At the r²SCAN+rVV10 level, cubic TmAu(110)/ferroelectric orthorhombic HfO₂(110) (remark: this method failed a lab check: work of separation) shows a work per unit area to separate the interface into two free surfaces of 2.90 J m⁻².

At the r2SCAN level, TlCoUS₃ [Cmcm] (evaluated at temperature T = 300 K) shows a median velocity of phonons carrying heat along the best-conducting direction of 1.7 km s⁻¹ and a κ-weighted median phonon lifetime for transport along the most conductive direction of 4.3 ps.

At the r2SCAN level, ilmenite-type LiNbO₃ shows a bulk/shear modulus ratio of 2.22, a longitudinal wave speed cL of 5.73 km s⁻¹, a transverse sound velocity of 3.04 km s⁻¹, a mean sound speed of 3.39 km s⁻¹, a Debye temperature θD of 453 K and a minimum lattice thermal conductivity κ_min of 1.3 W/m·K. As measured, LiNbO3 (R3c) has a longitudinal speed of sound of 6.57 km/s (acoustic velocity for backward Brillouin scattering), a transverse speed of sound of 3600 m/s (single crystal, quasi-shear wave, about 5 deg from Z axis in Y-Z plane) and a Debye temperature of 503 K (diffraction, niobium-rich crystal, X-ray Debye-Waller factor).

At the r2SCAN level, Ti₂Ge [I4/mcm] shows a cell volume per atom of 16.1 Å³ per atom.

At the r2SCAN level, Fr₂AgBiBr₂Cl₄ [I4/mmm] shows a lowest zone-center optical phonon frequency (negative if imaginary) of 19.35 cm-1, an average high-frequency dielectric constant of 4.054, a directionally averaged long-wavelength refractive index of 2.013 and a birefringence (ne − no) of 0.138.

At the r2SCAN level, CaAgRhF6 [P42nm] shows a slope of Eg versus pressure of -9.9 meV/GPa, a computed band-gap deformation potential dE_g/d ln V of 0.74 eV, a computed volume deformation potential of the minimum direct band gap of 0.74 eV and a bulk modulus of 75.3 GPa.

According to mBEEF, MgCdInBi [Pmmm] has a computed electronic band gap of 0.00 eV.

At the PBEsol+DMFT at 600 K with a fixed double counting level, antiperovskite Ti₃AlN shows a percentage of magnetic-ion-derived states at the poorer edge of the DMFT gap Eg, reported as 0 if Eg is zero or set by a wide band of 0.00 %.

According to HSE06, InCu [P6₃/mmc] (at a pressure of 5 GPa) has a N(E) within ~0.2 eV of EF of 0.363 states/eV per atom and a Fermi-surface average of vF of 12.49 10⁵ m/s.

According to r²SCAN+rVV10, WMoTe₂S₂ [P6̄m2] has a L* of 69, a CIELAB a* of 2, a yellowness (b*) of -1 and a C* (CIELAB color) of 2.

According to r2SCAN, Tm/SiGe(001) has an interface energy per unit area of -2.78 J m⁻².

According to r2SCAN, the (101) surface of YSc2AlC [P4/mmm] (ending in half a plane of YSc over ScAlC) has an outward displacement of the outermost Y atoms relative to the slab centre of -0.32 Å and an outward displacement of the outermost Sc atoms relative to the slab centre of -0.49 Å.

According to PET-OMAD-S (machine-learned potential), a neutral P-on-Ag antisite in RbKAgP [Amm2] (32-atom cell, from the pure elements) has an energy of formation of 0.60 eV.

According to r2SCAN, K₄LaNp₃O₁₂ [Im3̄m] has an effective density of states for holes at T = 300 K of 4.7e+20 cm⁻³, a splitting between the top valence band and the next same-spin band of 0.42 eV and an absolute VBM↑–VBM↓ separation of 1.31 eV.

According to HSE06, Sr₃Sc₂IrO₉ [P3̄m1] has a computed minimum vertical gap between the valence and conduction bands of 1.66 eV.

At the r2SCAN level, Mg₅GaSn [P4/mmm] shows a formation energy from the elements of -0.14 eV atom⁻¹.

At the MACE-MPA-0+D3(BJ) (machine-learned potential) level, Ba₂SrO₃ [Immm] shows a GH of 41.99 GPa, a Young's modulus (Voigt–Reuss–Hill average) of 106.1 GPa, a νH of 0.263, a longitudinal sound velocity vl (polycrystalline) of 4.781 km s⁻¹, a S-wave velocity of the polycrystalline material of 2.710 km s⁻¹ and a Debye temperature from elastic constants of 331.3 K.

At the r2SCAN level, V₈N [P4₂/mnm] shows a L* of 78, a CIELAB a* of 2, a yellowness (b*) of 0.00 and a C* (CIELAB color) of 2.

According to r²SCAN with HSE06 band edges, a selenium vacancy defect in Cu₂Ga₂Se₃S [C2] (position 2a, x/a = 0, y/b = 0.74, z/c = 0) (remark: further charges may be stable) has a transition level ε(+2/0) measured from the VBM of 0.17 eV, a transition level ε(+2/0) measured down from the CBM of 1.36 eV, a transition level ε(0/-2) measured from the VBM of 1.34 eV and a transition level ε(0/-2) measured down from the CBM of 0.20 eV.

At the r2SCAN level, Y3Cu2In4 [C2/m] shows a Bader volume averaged over Y sites of 17.3 Å³, a Bader volume averaged over Cu sites of 21.2 Å³ and a Bader volume averaged over In sites of 28.1 Å³.

According to r²SCAN+rVV10, NiGe₄ [P4/mmm] has a 3d orbital population per Ni atom (occupied states) of 8.8, a normalized first moment of the occupied Ni 3d projected density of states about EF of -2.85 eV, a 4s orbital population per Ge atom (occupied states) of 1.5, a normalized first moment of the occupied Ge 4s projected density of states about EF of -8.79 eV, a 4p orbital population per Ge atom (occupied states) of 2.6 and a normalized first moment of the occupied Ge 4p projected density of states about EF of -4.33 eV.

At the HSE06 + SOC level, p-type carriers in cubic Ba₂YTaO₆ shows a thermopower S with 1e+18 carriers/cm³ at 900 K of 850 μV K⁻¹, a thermopower S with 1e+19 carriers/cm³ at 900 K of 651 μV K⁻¹, a thermopower S with 1e+20 carriers/cm³ at 900 K of 453 μV K⁻¹ and a thermopower S with 1e+21 carriers/cm³ at 900 K of 255 μV K⁻¹.

At the r²SCAN+rVV10 level, K₆RaBr₈ [Fm3̄m] shows a Bader volume averaged over K sites of 22.4 Å³, a Bader volume averaged over Ra sites of 32.0 Å³ and a Bader volume averaged over Br sites of 48.2 Å³.

According to r²SCAN+U, Be₂CoAl₃O₈ [P2₁/c] (without spin polarization) has a cell volume per atom of 8.1 Å³ per atom.